Computed values

Compound & Space group & System & Method & Remark & Result \\
\hline
kappa-alumina & - & O self-interstitial & HSE06 hybrid DFT & further charges may be stable & (0/2-) defect level above the top of the valence band 3.45 eV; (0/2-) defect level below the bottom of the conduction band 3.55 eV \\
ordered LiBaSb$_{0.5}$As$_{0.5}$ & P$\bar{6}$m2, #187 & K-for-Ba substitution & r2SCAN+rVV10 with HSE06 band edges & - & (0/-) defect level above the top of the valence band 0.01 eV; (0/-) defect level below the bottom of the conduction band 1.33 eV \\
Li$_{4}$UO$_{5}$ & I4/m, #87 & Li self-interstitial & DD-RSH-CAM & - & (+/0) defect level above the top of the valence band 3.68 eV; (+/0) defect level below the bottom of the conduction band 2.14 eV \\
monoclinic HfO2 & P21/c & Mg on Hf's site next to Y on Hf's site & PBE0 & the host may rearrange around Mg_Hf–Y_Hf(+2); the host may rearrange around Mg_Hf–Y_Hf(+1) & (2+/+) defect level above the top of the valence band 0.52 eV \\
CuAlTeS & Cc & Si on Al's site & DD-RSH-CAM & - & (+/0) defect level above the top of the valence band 1.95 eV; (+/0) defect level below the bottom of the conduction band 1.03 eV; (0/-) defect level above the top of the valence band 1.96 eV; (0/-) defect level below the bottom of the conduction band 1.02 eV \\
TmMoO$_{4}$F & C2/m, #12 & F-on-O antisite defect, site multiplicity 4, Wyckoff letter i, coordinates 0.26, 0, 0.45 & HSE06 hybrid DFT & 4f levels left out & (+/0) defect level above the top of the valence band 3.76 eV; (+/0) defect level below the bottom of the conduction band 1.46 eV \\
B1 strontium sulfide & - & F-for-S substitution & DD-RSH-CAM & - & (+/0) defect level above the top of the valence band 4.22 eV; (+/0) defect level below the bottom of the conduction band 0.05 eV \\
PdGeS$_{3}$ & C2/m, #12 & Sb-for-Ge substitution & HSE06 hybrid DFT & - & (+/0) defect level above the top of the valence band 1.47 eV; (+/0) defect level below the bottom of the conduction band 0.75 eV; (0/-) defect level above the top of the valence band 1.77 eV; (0/-) defect level below the bottom of the conduction band 0.46 eV \\
ordered CdGeAs$_{1.5}$P$_{0.5}$ & C2, #5 & H in an interstitial position & HSE06 hybrid DFT & - & (+/0) defect level above the top of the valence band 0.82 eV; (+/0) defect level below the bottom of the conduction band 0.00 eV \\
strontium thioaluminate & Fddd, #70 & S-site vacancy, site multiplicity 32, Wyckoff letter h, frac. coords 0.0 0.25 0.67 & DD-RSH-CAM & further charges may be stable & (2+/0) defect level above the top of the valence band 2.76 eV; (2+/0) defect level below the bottom of the conduction band 2.96 eV; (0/-) defect level above the top of the valence band 4.78 eV; (0/-) defect level below the bottom of the conduction band 0.94 eV; (-/2-) defect level above the top of the valence band 5.00 eV; (-/2-) defect level below the bottom of the conduction band 0.72 eV \\
lutetium pyrogermanate & P$\bar{1}$, #2 & Mg-for-Lu substitution, site multiplicity 2, Wyckoff letter i, coordinates 0.23, 0.45, 0.24 & r2SCAN with HSE06 band edges & further charges may be stable & (0/-) defect level above the top of the valence band 1.38 eV; (0/-) defect level below the bottom of the conduction band 3.92 eV \\
ordered Hg$_{0.25}$Cd$_{0.75}$S & P$\bar{4}$3m, #215 & F-for-S substitution & HSE06 hybrid DFT & - & (+/0) defect level above the top of the valence band 1.65 eV; (+/0) defect level below the bottom of the conduction band 0.01 eV \\